DFT results

TiCr2MnSe6 (R3) by r2SCAN meta-GGA -> shear modulus 36.3 GPa, tensile modulus 94.0 GPa, Poisson ratio (ν) 0.29, ρ 5.41 g cm⁻³, bulk modulus under hydrostatic loading 75.9 GPa, universal elastic anisotropy index 0.24
In4Pt (P4/mmm) by r2SCAN meta-GGA -> shear modulus 17.8 GPa, tensile modulus 49.0 GPa, Poisson ratio (ν) 0.38, ρ 8.76 g cm⁻³, bulk modulus under hydrostatic loading 65.9 GPa, universal elastic anisotropy index 2.5
cubic FeGe by r2SCAN meta-GGA -> shear modulus 66 GPa, tensile modulus 164 GPa
Zn4Sc3La (P4/mmm) by r2SCAN meta-GGA -> shear modulus 34.4 GPa, tensile modulus 88.4 GPa, Poisson ratio (ν) 0.29, ρ 5.41 g cm⁻³, bulk modulus under hydrostatic loading 68.8 GPa, universal elastic anisotropy index 0.98
Pt3MnO4 (Pm-3n) by r2SCAN+U -> shear modulus 39 GPa, tensile modulus 111 GPa
C22H20Ag2F6N4O6S2 (P-1) by r2SCAN+rVV10 -> shear modulus 6.8 GPa, tensile modulus 18.0 GPa, Poisson ratio (ν) 0.32, ρ 2.20 g cm⁻³, bulk modulus under hydrostatic loading 15.1 GPa, universal elastic anisotropy index 1.8
C12H17NO4 (C2/c) by r2SCAN+rVV10 -> shear modulus 9.8 GPa, tensile modulus 25.4 GPa, Poisson ratio (ν) 0.30, ρ 1.36 g cm⁻³, bulk modulus under hydrostatic loading 15.0 GPa, universal elastic anisotropy index 7.4
corundum-type Nb2Mg4O9 by r2SCAN meta-GGA -> shear modulus 80.3 GPa, tensile modulus 206 GPa, Poisson ratio (ν) 0.29, ρ 4.39 g cm⁻³, bulk modulus under hydrostatic loading 160 GPa, universal elastic anisotropy index 0.30
CuSc3O (P4/mbm) by r2SCAN meta-GGA -> shear modulus 68.7 GPa, tensile modulus 171 GPa, Poisson ratio (ν) 0.24, ρ 4.44 g cm⁻³, bulk modulus under hydrostatic loading 112 GPa, universal elastic anisotropy index 0.03
MoAl6Sr4O16 (I-4m2) by r2SCAN meta-GGA -> shear modulus 43.6 GPa, tensile modulus 113 GPa, Poisson ratio (ν) 0.30, ρ 3.38 g cm⁻³, bulk modulus under hydrostatic loading 93.9 GPa, universal elastic anisotropy index 0.73
D022 NbPd3 (I4/mmm) by r2SCAN meta-GGA -> shear modulus 86.5 GPa, tensile modulus 229 GPa, Poisson ratio (ν) 0.32, ρ 11.2 g cm⁻³, bulk modulus under hydrostatic loading 217 GPa, universal elastic anisotropy index 0.69
CsRb3Cd2Pb2 (Pm) by r2SCAN meta-GGA -> shear modulus 5.7 GPa, tensile modulus 14.8 GPa, Poisson ratio (ν) 0.30, ρ 4.81 g cm⁻³, bulk modulus under hydrostatic loading 12.0 GPa, universal elastic anisotropy index 1.7